First-principles data

1. RuCoNiSi6 [Imm2]: DFT (PBE) volume of the conventional unit cell 247.1 Å³, number of atoms in the cell 18
2. S [#152]: MACE-MPA-0 (machine-learned potential) (remark: doubtful: it relaxed to a cell whose proportions differ from the given one's by over 8%) unit-cell volume (3 atoms) 112.2 Å³, volume per atom 37.39 Å³
3. Cu2HgO4 [#88]: DFT (r2SCAN) unit cell volume (Z = 4) 310.2 Å³
4. CoSi3Th [#107]: DFT (PBEsol) cell volume (Z = 2) 160.3 Å³, volume per atom 16.03 Å³
5. Mo6Ta2W [#162]: PET-OMat-S (machine-learned potential) volume of the unit cell 146.8 Å³, number of formula units Z 1
6. AlCu2Ir [#216]: DFT (r2SCAN) cell volume V 204.0 Å³, number of atoms in the cell 16
7. ordered Sc0.5In0.5N [#8]: DFT (LDA) volume of the conventional unit cell (24 atoms) 342.1 Å³
8. CdP2 [Pna21]: DFT (r2SCAN) volume of the unit cell (12 atoms) 280.7 Å³
9. O2Sn [#154]: DFT (PBEsol) volume of the unit cell (Z = 3) 148.1 Å³, volume per atom 16.45 Å³
10. TiZn2Zr [#123]: MS1 volume of the unit cell 66.97 Å³, number of formula units Z 1, volume per atom 16.74 Å³
11. Cu2InGaSe4 [I-4]: SOGGA cell volume 377.0 Å³, number of atoms in the cell 16
12. AlLa4O12Sc3 [#14]: DFT (r2SCAN) unit cell volume (40 atoms) 510.4 Å³, volume per atom 12.76 Å³
13. BaS3Sn [#62]: DFT (PBEsol) volume of the unit cell (20 atoms) 501.4 Å³
14. GeH [#166]: r2SCAN+D3(BJ) unit cell volume (hexagonal axes) 196.8 Å³, number of formula units Z 6
15. Ag2GeSiSr [#107]: r2SCAN+rVV10 conventional cell volume (10 atoms) 205.1 Å³, volume per atom 20.51 Å³
16. SrMgSi [F-43m]: DFT (r2SCAN) cell volume V (Z = 4) 343.8 Å³
17. Fe2N4NaV [#31]: DFT (r2SCAN) unit cell volume (Z = 2) 190.9 Å³, volume per atom 11.93 Å³
18. V6Mo5Ru [Immm]: DFT (r2SCAN) conventional cell volume (24 atoms) 338.6 Å³, volume per atom 14.11 Å³
19. InSSc2 [#160]: DFT (PBEsol) unit cell volume (hexagonal axes) 243.7 Å³, number of atoms in the cell 12
20. MnP2SZr [#11]: r2SCAN+rVV10 volume of the unit cell 182.1 Å³, number of formula units Z 2
21. CsIO6Sr2 [#146]: DFT (r2SCAN) unit-cell volume (hexagonal axes, 30 atoms) 540.6 Å³
22. O3PdSr2 [#71]: r2SCAN+rVV10 volume of the conventional unit cell 178.4 Å³, number of atoms in the cell 12
23. Hg4Pd5 [#139]: DFT (r2SCAN) conventional cell volume (Z = 2) 317.9 Å³
24. C2HgN2S2 [#12]: r2SCAN+D4 volume of the conventional unit cell 273.8 Å³, number of atoms in the cell 14